Simulation summary

crystal	space group	case	functional	result
alpha-triphosphorus pentanitride	C2/c	calculated at 600 K	DFT-r2SCAN	cutoff frequency for 50% of the phonon heat transport 207 cm⁻¹; cutoff frequency for 90% of the phonon heat transport 646 cm⁻¹
manganese cordierite Mn2Al4Si5O18	-	calculated at 300 K	r²SCAN+U	cutoff frequency for 50% of the phonon heat transport 58 cm⁻¹; cutoff frequency for 90% of the phonon heat transport 204 cm⁻¹
In4GeS4	Pa-3	at 600 K	DFT-r2SCAN	cutoff frequency for 50% of the phonon heat transport 22 cm⁻¹; cutoff frequency for 90% of the phonon heat transport 43 cm⁻¹
K3ZrIr2O9	P63/mmc	at 300 K	DFT-r2SCAN	cutoff frequency for 50% of the phonon heat transport 65 cm⁻¹; cutoff frequency for 90% of the phonon heat transport 171 cm⁻¹
CuAlTeSe	I212121	calculated at 600 K	DFT-r2SCAN	cutoff frequency for 50% of the phonon heat transport 30 cm⁻¹; cutoff frequency for 90% of the phonon heat transport 65 cm⁻¹
Cu3Cr8SnS16	R3m	calculated at 600 K	DFT-r2SCAN	cutoff frequency for 50% of the phonon heat transport 54 cm⁻¹; cutoff frequency for 90% of the phonon heat transport 103 cm⁻¹
vanadium(III) sulfide (V2S3)	P-1	calculated at 300 K	DFT-r2SCAN	cutoff frequency for 50% of the phonon heat transport 55 cm⁻¹; cutoff frequency for 90% of the phonon heat transport 171 cm⁻¹
MnTiO4	P21/c	calculated at 600 K	r²SCAN+U	cutoff frequency for 50% of the phonon heat transport 117 cm⁻¹; cutoff frequency for 90% of the phonon heat transport 307 cm⁻¹
Ba2NbWN5	Cmc21	calculated at 600 K	DFT-r2SCAN	cutoff frequency for 50% of the phonon heat transport 56 cm⁻¹; cutoff frequency for 90% of the phonon heat transport 275 cm⁻¹
NaSrP	P-62m	calculated at 300 K	r²SCAN+rVV10	cutoff frequency for 50% of the phonon heat transport 54 cm⁻¹; cutoff frequency for 90% of the phonon heat transport 159 cm⁻¹
Na2MoO3(SeO3)	P213	calculated at 300 K	DFT-r2SCAN	cutoff frequency for 50% of the phonon heat transport 35 cm⁻¹; cutoff frequency for 90% of the phonon heat transport 96 cm⁻¹
MgZrIrIn	F-43m	calculated at 300 K	DFT-r2SCAN	cutoff frequency for 50% of the phonon heat transport 60 cm⁻¹; cutoff frequency for 90% of the phonon heat transport 122 cm⁻¹
natrotantite (Na2Ta4O11)	-	calculated at 300 K	DFT-r2SCAN	cutoff frequency for 50% of the phonon heat transport 69 cm⁻¹; cutoff frequency for 90% of the phonon heat transport 336 cm⁻¹
Ca3Mn2O7	Cmc21	calculated at 600 K	r²SCAN+U	cutoff frequency for 50% of the phonon heat transport 77 cm⁻¹; cutoff frequency for 90% of the phonon heat transport 365 cm⁻¹
Ti3NbN4	Pm-3m	calculated at 600 K	DFT-r2SCAN	cutoff frequency for 50% of the phonon heat transport 118 cm⁻¹; cutoff frequency for 90% of the phonon heat transport 222 cm⁻¹
BiFe2InO6	R3	calculated at 600 K	r²SCAN+U	cutoff frequency for 50% of the phonon heat transport 44 cm⁻¹; cutoff frequency for 90% of the phonon heat transport 188 cm⁻¹
CsPO2S	P-1	at 300 K	r²SCAN+rVV10	cutoff frequency for 50% of the phonon heat transport 22 cm⁻¹
Zn2BeO3	Imm2	calculated at 300 K	DFT-r2SCAN	cutoff frequency for 50% of the phonon heat transport 83 cm⁻¹; cutoff frequency for 90% of the phonon heat transport 184 cm⁻¹
Ti5Al2C3	R-3m	calculated at 300 K	DFT-r2SCAN	cutoff frequency for 50% of the phonon heat transport 173 cm⁻¹; cutoff frequency for 90% of the phonon heat transport 260 cm⁻¹
YAM (YAM)	-	calculated at 300 K	DFT-r2SCAN	cutoff frequency for 50% of the phonon heat transport 47 cm⁻¹; cutoff frequency for 90% of the phonon heat transport 136 cm⁻¹
CaTi4O9	P4/n	calculated at 300 K	DFT-r2SCAN	cutoff frequency for 50% of the phonon heat transport 71 cm⁻¹; cutoff frequency for 90% of the phonon heat transport 334 cm⁻¹
LaGa3(BO3)4	R32	calculated at 600 K	DFT-r2SCAN	cutoff frequency for 50% of the phonon heat transport 84 cm⁻¹; cutoff frequency for 90% of the phonon heat transport 255 cm⁻¹
monoclinic LiYO2	P21/c	calculated at 600 K	DFT-r2SCAN	cutoff frequency for 50% of the phonon heat transport 74 cm⁻¹; cutoff frequency for 90% of the phonon heat transport 240 cm⁻¹
SrCaO2	R-3m	calculated at 300 K	DFT-r2SCAN	cutoff frequency for 50% of the phonon heat transport 85 cm⁻¹; cutoff frequency for 90% of the phonon heat transport 236 cm⁻¹
zircon-type terbium arsenate	-	calculated at 300 K	DFT-r2SCAN	cutoff frequency for 50% of the phonon heat transport 65 cm⁻¹; cutoff frequency for 90% of the phonon heat transport 161 cm⁻¹
Ba3FeUS6	R-3c	calculated at 600 K	r²SCAN+rVV10	cutoff frequency for 50% of the phonon heat transport 34 cm⁻¹; cutoff frequency for 90% of the phonon heat transport 108 cm⁻¹
IrAsS4	C2/m	calculated at 300 K	r²SCAN+rVV10	cutoff frequency for 50% of the phonon heat transport 69 cm⁻¹; cutoff frequency for 90% of the phonon heat transport 156 cm⁻¹
KPdPS4	P42/mnm	at 300 K	r²SCAN+rVV10	cutoff frequency for 50% of the phonon heat transport 78 cm⁻¹; cutoff frequency for 90% of the phonon heat transport 236 cm⁻¹
bismuth diselenide (BiSe2)	C2/m	calculated at 300 K	r²SCAN+rVV10	cutoff frequency for 50% of the phonon heat transport 28 cm⁻¹; cutoff frequency for 90% of the phonon heat transport 88 cm⁻¹
BaBiO(BO3)	C2/m	at 300 K	DFT-r2SCAN	cutoff frequency for 50% of the phonon heat transport 41 cm⁻¹; cutoff frequency for 90% of the phonon heat transport 199 cm⁻¹
Tb3FeGaS7	P63	calculated at 300 K	DFT-r2SCAN	cutoff frequency for 50% of the phonon heat transport 32 cm⁻¹; cutoff frequency for 90% of the phonon heat transport 107 cm⁻¹
Ba2FeS3	Pnma	calculated at 600 K	r²SCAN+rVV10	cutoff frequency for 50% of the phonon heat transport 39 cm⁻¹; cutoff frequency for 90% of the phonon heat transport 93 cm⁻¹